[DD-RSH-CAM] C2H8CdI2N4O2 in #14: theoretical minimum vertical band gap = 5.559 eV
[TASK] AgNaIn2Te4 in #121: theoretical minimum vertical band gap = 1.227 eV
[DFT (LDA)] anatase TiO2 in I41/amd, -1% biaxial strain in the (001) plane: theoretical minimum vertical band gap = 2.447 eV [experiment: unstrained TiO2 (anatase, I41/amd): smallest direct gap = 3.5 eV]
[hybrid DFT (HSE06)] CaMgSn in F-43m: theoretical minimum vertical band gap = 1.818 eV
[GW (G₀W₀@HSE06)] zirconium germanate in #109, on the lattice of ZrPbO4: theoretical minimum vertical band gap = 2.960 eV
[LDA (VWN)] chalcopyrite zinc silicon phosphide: theoretical minimum vertical band gap = 1.194 eV [experiment: smallest direct gap = 2.96 eV (298 K)]
[hybrid DFT (HSE06)] Sr2IrH5 in I4mm, +3.6% uniaxial strain along [001]: theoretical minimum vertical band gap = 1.319 eV, total energy per atom referenced to zero strain = 4.781 meV atom⁻¹, uniaxial tensile stress (negative in compression) = 3.067 GPa
[RS-DDH] Lu2C3N6 in #12: theoretical minimum vertical band gap = 4.430 eV
[hybrid DFT (HSE06)] ordered Sn0.5Si0.5O2 in #82, -3.6% uniaxial strain along [100], other dimensions held: theoretical minimum vertical band gap = 5.471 eV, total energy per atom referenced to zero strain = 4.507 meV atom⁻¹
[HSE06@PBE] HfWO5 in #12, +1% uniaxial strain along [001]: theoretical minimum vertical band gap = 4.049 eV
[LAK] ordered AlP0.2Sb0.8 in #160, at 1.5 GPa: theoretical minimum vertical band gap = 0.802 eV
[hybrid DFT (HSE06)] rock salt magnesium selenide in #225, -2% biaxial strain in the (001) plane: theoretical minimum vertical band gap = 3.660 eV [experiment: unstrained MgSe (zincblende, F-43m): band gap = 4.0 eV]
[GW (G₀W₀@r²SCAN)] ordered In0.4Al0.6N in #160: theoretical minimum vertical band gap = 2.064 eV
[HSE12s+SOC] LiAgPb2S3 in #8, on the lattice of NaLiPb2S3: theoretical minimum vertical band gap = 1.673 eV, hole conductivity effective mass (directional harmonic mean) = 0.841 mₑ
[mBJ] ordered Sn0.25Ge0.75O2 in #12: theoretical minimum vertical band gap = 3.164 eV
[hybrid DFT (HSE06)] Mg3CaO4 in #47: theoretical minimum vertical band gap = 5.725 eV
[MN15] SrAl2Te4 in #125, -3% biaxial strain in the (110) plane, other dimensions held: theoretical minimum vertical band gap = 3.323 eV
[hybrid DFT (HSE06)] CsH2N in P1: theoretical minimum vertical band gap = 3.249 eV
[BEEF-vdW] sodium hydrosulfide in #129 (remark: doubtful: it relaxed to a cell whose proportions differ from the given one's by over 8%): theoretical minimum vertical band gap = 3.100 eV
[DD-r²SCANH] LiKMoO4 in I-4, on the lattice of LiAgMoO4: theoretical minimum vertical band gap = 8.357 eV
[rev-vdW-DF2] antimony selenoiodide in #62, +0.75% biaxial strain in the (001) plane: theoretical minimum vertical band gap = 1.312 eV
[sX-LDA] MgCd2O3(100) surface in #36, 5.3 Å film: theoretical minimum vertical band gap = 2.503 eV
[hybrid DFT (HSE06)] YSc2In2N5 in #8, +4.5% biaxial strain in the (001) plane: theoretical minimum vertical band gap = 2.409 eV
[DFT-PBEsol] CsGaSbH in #156: theoretical minimum vertical band gap = 0.646 eV